Simulation summary

crystal  space group  theory  lightness in the CIE L*a*b* color space  color coordinate a*  CIELAB b*  C*ab
V2Mo3Ru  I41/amd  DFT (r2SCAN)  83  -1  0.00  1
CaCu5Al2  Immm  DFT (r2SCAN)  92  -1  16  16
La4PdGa  C2/c  DFT (r2SCAN)  84  -2  5  5
Sc4Cu3Au2  C2/m  DFT (r2SCAN)  73  5  6  8
TiVCP  P-6m2  DFT (r2SCAN)  77  3  7  8
YSc5Ir6  Cmmm  DFT (r2SCAN)  78  3  27  28
ThRh2B2C  I4/mmm  DFT (r2SCAN)  76  0.00  -1  1
Ba2In2Sn2As  C2/m  DFT (r2SCAN)  77  1  -2  2
ZrPt5Si  P4/mmm  DFT (r2SCAN)  80  2  -3  4
Sr3Rh2Sn4  C2/m  DFT (r2SCAN)  73  0.00  5  5
Sc4Pt3Ag  R-3m  DFT (r2SCAN)  72  5  29  29
YAu4Al3  P4/mmm  DFT (r2SCAN)  85  4  7  8
Ta2AuC  P6_3/mmc  DFT (r2SCAN)  75  4  4  6
W2RhIr2B5  Imm2  DFT (r2SCAN)  77  1  0.00  1
La2Pd3CuSn4  P-4m2  DFT (r2SCAN)  76  0.00  13  13
Ca3Pt4Ga4  I-43m  DFT (r2SCAN)  76  2  17  17